Simulation summary

formula, symmetry, theory, ΔHf [eV per atom]
pyrite-type MgSe2, "Pa-3, no. 205", r²SCAN, -0.99